formula & space group & functional & result \\
\hline
Pb₂CdF₆ & No. 164 & PBE0 & volume of the unit cell (9 atoms) 145.1 Å³; volume per atom 16.12 Å³ \\
anti-litharge CuI & - & r2SCAN+rVV10 & volume of the unit cell 104.8 Å³; number of formula units Z 2 \\
Na2PdTe2 & Cmc21 & DFT-r2SCAN & volume of the unit cell (20 atoms) 550.4 Å³ \\
TlBi₂O₄Br & No. 123 & DFT-r2SCAN & volume of the unit cell 140.1 Å³; number of atoms in the cell 8 \\
KAu₂Zn₃ & No. 191 & DFT-r2SCAN & volume of the unit cell (6 atoms) 121.6 Å³; volume per atom 20.27 Å³ \\
GdIr3Pt2 & P6/mmm & PBEsol+U & volume of the unit cell 103.8 Å³; number of formula units Z 1 \\
TaWS₄ & No. 187 & optB88-vdW & volume of the unit cell 113.6 Å³; number of formula units Z 1 \\
ordered In₀.₈Ga₀.₂P₀.₄Sb₀.₆ & No. 160 & DFT-PBE & volume of the unit cell (hexagonal axes) 930.6 Å³; number of atoms in the cell 30 \\
hcp Al & No. 194 & EAM (force field) & volume of the unit cell (2 atoms) 34.11 Å³ \\
CsCl-type ScRu & - & DFT (LDA) & volume of the unit cell (Z = 1) 30.92 Å³; volume per atom 15.46 Å³ \\
ZrVO₃ & No. 161 & r2SCAN+U & volume of the unit cell (hexagonal axes, Z = 6) 354.3 Å³; volume per atom 11.81 Å³ \\
Ba₃GaPO₇ & No. 186 & SevenNet-0 (machine-learned potential) & volume of the unit cell 449.1 Å³; number of formula units Z 2 \\
LiIn₂ & No. 164 & DFT-r2SCAN & volume of the unit cell (Z = 1) 68.34 Å³ \\
PaPS & No. 29 & DFT-r2SCAN & volume of the unit cell 281.4 Å³; number of formula units Z 4 \\
α-quartz GeO₂ & No. 154 & rigid-ion Morse (force field) & volume of the unit cell (Z = 3) 149.6 Å³; volume per atom 16.62 Å³ \\
Rb₃BaHTe₂ & No. 107 & DFT-r2SCAN & volume of the unit cell (14 atoms) 531.4 Å³ \\
ordered CdHf₀.₅Ti₀.₅O₃ & No. 146 & PET-OMat-S (machine-learned potential) & volume of the unit cell (hexagonal axes, 30 atoms) 387.2 Å³; volume per atom 12.91 Å³ \\
BaPbCl₄ & No. 123 & rSCAN & volume of the unit cell 181.7 Å³; number of formula units Z 1 \\
Cu₇S₄ & No. 62 & DFT-r2SCAN & volume of the unit cell 668.4 Å³; number of atoms in the cell 44; volume per atom 15.19 Å³ \\
Au3TlTiS4 & P-43m & vdW-DF3-opt2 & volume of the unit cell (9 atoms) 221.9 Å³ \\
BaCaPb4 & Pnma & DFT-PBEsol & volume of the unit cell 777.0 Å³; number of formula units Z 4 \\
fluorite-type SnO₂ & No. 225 & DFT-PBE & volume of the unit cell (Z = 4) 135.0 Å³ \\
Cr2PtAu5 & I4/mmm & OFR2 & volume of the unit cell 260.0 Å³; number of atoms in the cell 16 \\
CaIr₂As₂ & No. 139 & DFT-r2SCAN & volume of the unit cell 190.8 Å³; number of atoms in the cell 10; volume per atom 19.08 Å³ \\
bcc Na & - & DFT-r2SCAN & volume of the unit cell (2 atoms) 75.39 Å³ \\
NbRh3 & Pm-3m & DFT-PBE & volume of the unit cell (4 atoms) 58.95 Å³ \\
HfW₂ & No. 194 & DFT-PBEsol & volume of the unit cell (12 atoms) 214.9 Å³ \\
cubic Y₂O₃ & - & DFT-PBEsol & volume of the unit cell (80 atoms) 1172 Å³ \\
Sc2As & P-62m & LAK & volume of the unit cell 184.1 Å³; number of formula units Z 3 \\
Mg3La3Cu3As2P4 & Cm & DFT-PBEsol & volume of the unit cell 618.7 Å³; number of atoms in the cell 30 \\
BaPb₂Te₃ & No. 164 & vdW-DF2 & volume of the unit cell 249.8 Å³; number of formula units Z 1 \\
BaNiSn₂ & No. 166 & DFT-PBEsol & volume of the unit cell (hexagonal axes, Z = 3) 314.5 Å³ \\